Computed values

According to LDA, rock-salt ThN in Fm-3m has a cell volume of 132.6 Å³ and a number of atoms in the cell of 8.